## CoNi3 (R-3m)
MACE-MPA-0 (machine-learned potential) results
unit cell volume (hexagonal axes): 131.3 Å³
number of atoms in the cell: 12

## NaFeO3 (R-3)
r²SCAN results
unit cell volume (hexagonal axes): 327.6 Å³
number of formula units Z: 6

## MgCdSi2As4 (I-4)
r²SCAN results
unit cell volume: 378.4 Å³
number of formula units Z: 2

## Fe3Pd2 (I4/mmm)
PET-OMat-S (machine-learned potential) results
unit cell volume: 134.0 Å³
number of atoms in the cell: 10

## Li2CdTe2 (P21/m)
r²SCAN results
unit cell volume (10 atoms): 275.1 Å³
volume per atom: 27.51 Å³

## Al2AsSb (Aem2)
r²SCAN results
unit cell volume: 832.5 Å³
number of formula units Z: 8

## HfPtSe2Te2 (P2/m)
PBEsol results
unit cell volume (6 atoms): 145.6 Å³

## RbN3 (R-3m)
PBEsol results
unit cell volume (hexagonal axes, Z = 3): 277.4 Å³

## Co2AgSn (Fm-3m)
PBE results
remark: not the ground state
unit cell volume (16 atoms): 235.0 Å³

## ZnTe (F-43m)
LDA results
unit cell volume (8 atoms): 216.7 Å³

## NbWMo2 (F-43m)
PBEsol results
unit cell volume (Z = 4): 254.0 Å³

## CaV2O6 (C2/m)
r2SCAN+D3 results
unit cell volume (18 atoms): 244.6 Å³

## BiScIrO6 (P2_1/c)
r2SCAN+rVV10 results
unit cell volume: 453.2 Å³
number of atoms in the cell: 36

## MgFe3C (Pm-3m)
mBEEF results
remark: doubtful
unit cell volume: 57.59 Å³
number of atoms in the cell: 5
volume per atom: 11.52 Å³

## LaTeCl (P4/nmm)
PBEsol results
unit cell volume (Z = 2): 164.4 Å³

## Ba2Zr2Co3O8 (I4/mmm)
PBEsol results
unit cell volume (30 atoms): 401.2 Å³

## V3Zn3Al (P63/m)
PBEsol results
unit cell volume: 189.1 Å³
number of atoms in the cell: 14

## LaScH2I4 (C2/m)
rVV10 results
unit cell volume (Z = 4): 870.4 Å³

## β-HgS
LDA results
unit cell volume: 197.7 Å³
number of atoms in the cell: 8

## ThHf2Fe9 (P63/mmc)
r²SCAN results
unit cell volume (Z = 2): 355.0 Å³

## Ti3Sb (Cmcm)
PBEsol results
unit cell volume (Z = 4): 273.5 Å³

## rock-salt CaTe (Fm-3m)
PBE+rVV10L results
unit cell volume: 256.6 Å³
number of atoms in the cell: 8
volume per atom: 32.07 Å³

## NaSc3S4 (R-3m)
r²SCAN results
unit cell volume (hexagonal axes): 451.7 Å³
number of atoms in the cell: 24

## GeBi3SbTe7 (P3m1)
optB88-vdW results
unit cell volume: 405.1 Å³
number of formula units Z: 1
volume per atom: 33.76 Å³

## V2NiSi2 (Immm)
LDA results
unit cell volume (10 atoms): 121.5 Å³

## Cr3Ti4 (I4/mmm)
PET-OMat-S (machine-learned potential) results
unit cell volume (Z = 2): 204.1 Å³

## BaInSi2Ge (Imm2)
PBEsol results
unit cell volume (Z = 2): 235.1 Å³

## Pb2Hf2N3F3 (Pmmm)
r2SCAN+rVV10 results
unit cell volume (10 atoms): 146.2 Å³

## ordered In0.5Al0.5Se (R-3m)
r²SCAN results
unit cell volume (hexagonal axes): 282.7 Å³
number of atoms in the cell: 12

## In2Ga3Al2Sb7 (R3m)
r²SCAN results
unit cell volume (hexagonal axes, 42 atoms): 1294 Å³

## ordered AlTe0.5Se0.5 (R3m)
PET-OMAD-S+D3(BJ) (machine-learned potential) results
unit cell volume (hexagonal axes, 12 atoms): 311.1 Å³

## M-YbTaO4
r²SCAN results
unit cell volume (Z = 4): 284.9 Å³
volume per atom: 11.87 Å³